1. Pt4SeS3 [P-4m2]: HSE06 calculated direct band gap 1.58 eV
2. Ruddlesden–Popper Sr3Ti2O7 [I4/mmm]: HSE06 calculated max. energy gap near EF 3.431 eV, calculated ε(lowest unoccupied) − ε(highest occupied) 3.431 eV; vs measured: band gap = 3.2 eV (layered perovskite)
3. Zr2SnS6 [P-31m]: r2SCAN+rVV10 total magnetic moment per atom 0.0 μB/atom
4. CeAuAl3 [I4mm]: r2SCAN minimum Au–Al interatomic distance 2.49 Å, minimum Ce–Al interatomic distance 3.20 Å